At the r2SCAN meta-GGA level, MgHgZn<sub>3</sub>S<sub>5</sub> [R3m] shows a cell volume V (hexagonal axes) of 640.9 Å³, a number of formula units Z of 3 and a volume per atom of 21.36 Å³.
At the r²SCAN+rVV10 level, La<sub>2</sub>H<sub>3</sub> [P-3m1] shows a unit-cell volume of 81.75 Å³ and a number of atoms in the cell of 5.
At the r2SCAN meta-GGA level, BaMgIn<sub>3</sub>Ga [P3m1] shows a cell volume V of 166.6 Å³ and a number of atoms in the cell of 6.
At the r²SCAN+rVV10 level, BaAgAsS<sub>3</sub> [P2<sub>1</sub>/c] shows a volume of the unit cell (24 atoms) of 587.0 Å³.
At the HSE06 hybrid DFT level, SrLa<sub>2</sub>Al<sub>2</sub>CrO<sub>9</sub> [I4/mmm] shows a unit-cell volume (60 atoms) of 653.4 Å³ and a volume per atom of 10.89 Å³.
According to HSEsol, Sc2BrCl2 [C2/m] has a conventional cell volume of 477.6 Å³ and a number of atoms in the cell of 20.
At the r2SCAN meta-GGA level, Cu<sub>24</sub>FeSn<sub>4</sub>W<sub>3</sub>S<sub>32</sub> [I-42m] shows a unit cell volume of 2388 Å³ and a number of formula units Z of 2.
At the r²SCAN+rVV10 level, Yb<sub>4</sub>Bi<sub>3</sub> [I-43d] shows a unit-cell volume (28 atoms) of 838.3 Å³.
According to r²SCAN+rVV10, BBi [C2/m] has a unit cell volume of 3136 Å³ and a number of formula units Z of 72.
At the optB86b-vdW level, Nb<sub>2</sub>Se [P4/nmm] shows a volume of the conventional unit cell of 113.3 Å³ and a number of formula units Z of 2.
At the PET-MAD-S 1.6 (machine-learned potential) level, CuGe<sub>4</sub>Se<sub>2</sub>Te<sub>3</sub> [Cm] shows a unit cell volume of 491.8 Å³ and a number of atoms in the cell of 20.
According to r2SCAN meta-GGA, Mo<sub>8</sub>AlSi<sub>15</sub> [P4mm] has a conventional cell volume of 322.6 Å³ and a number of formula units Z of 1.
According to PET-MAD-S 1.6 (machine-learned potential), CdTlF<sub>6</sub> [R-3] (remark: doubtful: it relaxed to a cell whose proportions differ from the given one's by over 8%) has a unit cell volume (hexagonal axes) of 362.9 Å³ and a number of formula units Z of 3.
At the PET-OMat-S (machine-learned potential) level, HfTiZr<sub>2</sub>O<sub>8</sub> [I-42m] shows a unit cell volume (24 atoms) of 269.2 Å³.
According to r2SCAN meta-GGA, TaCoSi [F-43m] has a volume of the conventional unit cell (Z = 4) of 174.9 Å³.
According to DFT (PBEsol), Mg<sub>6</sub>FeS<sub>6</sub>O<sub>2</sub> [I4/mmm] has a cell volume V of 490.9 Å³ and a number of formula units Z of 2.
According to CHGNet 0.3.0 (machine-learned potential), CrSi [P2<sub>1</sub>3] has a unit cell volume (Z = 4) of 97.15 Å³ and a volume per atom of 12.14 Å³.
At the DFT (PBE) level, V3PtZn8 [P4/mmm] (remark: not the ground state; doubtful) shows a conventional cell volume (Z = 1) of 170.8 Å³ and a volume per atom of 14.24 Å³.
According to r2SCAN meta-GGA, NiPdIn<sub>2</sub> [Pmm2] has a conventional cell volume of 195.9 Å³, a number of atoms in the cell of 12 and a volume per atom of 16.33 Å³.
At the SevenNet-l3i5 (machine-learned potential) level, Al<sub>2</sub>PSb [R-3m] shows a conventional cell volume (hexagonal axes) of 235.1 Å³ and a number of formula units Z of 3.
According to r2SCAN meta-GGA, Ba2PdBiS [P63/mmc] has a cell volume (Z = 2) of 326.1 Å³.
According to rVV10, ordered GeS<sub>0.5</sub>Se<sub>0.5</sub> [Amm2] has a unit cell volume of 183.5 Å³ and a number of atoms in the cell of 8.
According to r2SCAN meta-GGA, B2Al3N5 [Imm2] has a unit cell volume of 170.0 Å³ and a number of formula units Z of 2.
At the rev-vdW-DF2 level, RuW<sub>7</sub>S<sub>16</sub> [Amm2] shows a unit cell volume (48 atoms) of 866.9 Å³.